Computed values

Crystal	Theory	Remark	Result
trigonal Si<sub>3</sub>N<sub>4</sub>(10-10)/cubic LaAlO<sub>3</sub>(110)	r2SCAN+rVV10	-	separation work 3.30 J/m²; shortest interfacial contact distance 1.65 Å; interface dipole (ID) 3.27 eV
Pm-3m BaNbO3(100) on P63mc CdS(10-10)	r2SCAN+rVV10	this method failed a lab check: work of separation	separation work 0.932 J/m²